Calculated properties

r2SCAN gives Hg6Zn4Se2TeS7 (No. 6) a mean distance from the Hg site to its 4 nearest neighbours of 2.607 Å.